{"compound": "rhombohedral Y6WO12(11-20) with a NaCl-type LaBi(100) overlayer", "method": "r2SCAN+rVV10", "remark": "this method failed a lab check: work of separation", "interface separation energy [J/m^2]": 1.03}
{"compound": "HfTa on a-ZrO2", "method": "r2SCAN with HSE06 band edges", "remark": "a learned potential made the glass; doubtful", "hole barrier height [eV]": 4.217}
{"compound": "Eu1 Li1 P1 S4", "space_group": "I41/acd", "method": "HSE", "calculated energy gap [eV]": 2.51}
{"compound": "Ru2 Y2 Zn15", "space_group": "R-3m", "method": "r²SCAN", "color coordinate L*": 84, "colour parameter a*": -1, "color parameter b*": 7, "CIELAB chroma C*": 7}
{"compound": "SrAg2InGa", "space_group": "Imm2", "method": "r²SCAN", "remark": "metallic, and in good metals electrons carry most of the heat", "κel at room temperature from the Wiedemann–Franz relation [W/m-K]": 38, "bulk-to-shear modulus ratio": 3.15, "longitudinal wave velocity [km s⁻¹]": 3.44, "shear wave velocity [km s⁻¹]": 1.62, "mean acoustic wave velocity [km s⁻¹]": 1.83, "TD [K]": 190, "minimal lattice thermal conductivity (k_min) [W/m-K]": 0.45}
{"compound": "Ca1 In2 Sn1 Te4", "space_group": "P2/m", "method": "r2SCAN+rVV10", "imaginary part of the interband dielectric function at 3 eV": 13, "imaginary part of the interband dielectric function at 5 eV": 8.3}
{"compound": "gittinsite (CaZrSi2O7)", "method": "r²SCAN", "E above hull [meV per atom]": 9, "E_coh [eV atom⁻¹]": 6.71, "density [g/cm^3]": 3.64, "expt.": "density = 3.624 g/cm³ (gittinsite, calculated from cell, X-ray)"}
{"compound": "Mn1 Ru4 Ta3", "space_group": "Pmmm", "system": "(001) surface plane, outermost layer MnRu, subsurface Ta and, on the other side, outermost layer Ta, subsurface Ru", "method": "r²SCAN", "average surface energy of the two slab faces [J/m^2]": 2.34, "azimuthally averaged mean surface stress (tensile > 0) [N/m]": 3.3}